- FeGa3N4 [#215]: r²SCAN (remark: not the ground state) net magnetic moment 5.00 μB per formula unit
- HfRaF6 [#166]: r2SCAN+rVV10 net magnetic moment 0.00 μB per formula unit